A (110)-oriented surface of ordered Hf₀.₅Ti₀.₅GeSi [F222, orthorhombic] (film thickness 4.3 Å) was studied in PET-OMat-S (machine-learned potential), where its E_surf equals 1.59 J m⁻².

Within PBEsol, HgF₂ [Fm3̄m, cubic] (at a pressure of 6 GPa) (remark: without LO-TO splitting) is found to have a top zone-centre optical mode of 265 cm⁻¹.